Simulation summary

CdCsF₆Ga (space group Imma); r2SCAN; volume of the unit cell: 603.0 Å³; number of formula units Z: 4; volume per atom: 16.75 Å³
C₂SbTeZr₄ (space group P6̄m2); PET-OMat-S (machine-learned potential); volume of the unit cell: 145.4 Å³; number of atoms in the cell: 8